Q: What does PBEsol give for ordered Zn<sub>0.25</sub>Cd<sub>0.75</sub>S (space group I-42m)?
A: The conventional cell volume (16 atoms) is 370.1 Å³.

Task: estimate the r2SCAN result for Nb<sub>4</sub>Fe<sub>5</sub>Sb<sub>4</sub> (space group P-43m).
Answer: conventional cell volume (13 atoms) 215.4 Å³

Task: estimate the OFR2 result for CsTmO<sub>2</sub> (space group R-3m).
Answer: conventional cell volume (hexagonal axes) 212.0 Å³ and number of atoms in the cell 12

Q: What does HSE06+D3 give for InGaTeSe (space group R3m)?
A: The conventional cell volume (hexagonal axes) is 342.8 Å³ and the number of formula units Z is 3.

Task: estimate the r2SCAN result for Mg<sub>2</sub>ZnO<sub>3</sub> (space group Ama2).
Answer: conventional cell volume 346.5 Å³ and number of atoms in the cell 24

Task: estimate the r2SCAN result for Na<sub>5</sub>InO<sub>4</sub> (space group Pmmn).
Answer: conventional cell volume (20 atoms) 304.2 Å³

Task: estimate the PBE result for ordered Ba<sub>0.5</sub>Ca<sub>0.5</sub>Te (space group R-3m).
Answer: conventional cell volume (hexagonal axes) 457.0 Å³, number of atoms in the cell 12 and volume per atom 38.08 Å³

Task: estimate the MACE-MPA-0+D3(BJ) (machine-learned potential) result for C<sub>8</sub>H<sub>14</sub>O<sub>4</sub> (space group P1) (remark: doubtful: it relaxed to a cell whose proportions differ from the given one's by over 8%).
Answer: conventional cell volume (Z = 1) 235.5 Å³

Q: What does r2SCAN+rVV10 give for In<sub>4</sub>Ga<sub>3</sub>O<sub>9</sub>(AsO<sub>4</sub>) (space group R-3)?
A: The conventional cell volume (hexagonal axes, Z = 6) is 1438 Å³ and the volume per atom is 11.41 Å³.

Task: estimate the PBEsol result for IrCo<sub>2</sub>CuAl<sub>4</sub> (space group R-3m).
Answer: conventional cell volume (hexagonal axes) 294.5 Å³ and number of formula units Z 3

Q: What does PBEsol give for ordered Mg<sub>0.25</sub>Hg<sub>0.75</sub>Se (space group Fmm2)?
A: The conventional cell volume is 904.8 Å³, the number of atoms in the cell is 32 and the volume per atom is 28.27 Å³.

Task: estimate the r2SCAN result for Zr<sub>2</sub>Co<sub>3</sub>Si<sub>4</sub> (space group Cmce).
Answer: conventional cell volume 478.4 Å³, number of formula units Z 4 and volume per atom 13.29 Å³

Task: estimate the r2SCAN+rVV10 result for Cu<sub>2</sub>PSe<sub>4</sub>F (space group P2<sub>1</sub>2<sub>1</sub>2).
Answer: conventional cell volume (80 atoms) 1710 Å³

Q: What does r2SCAN+U give for Na<sub>2</sub>CeNiF<sub>8</sub> (space group P-1)?
A: The conventional cell volume (12 atoms) is 156.1 Å³.

Q: What does TM give for NiAuIn<sub>4</sub> (space group P4/mmm)?
A: The conventional cell volume (6 atoms) is 126.2 Å³.

Q: What does HSE06 give for InAl<sub>2</sub>As<sub>3</sub> (space group Cc)?
A: The conventional cell volume (Z = 4) is 588.0 Å³.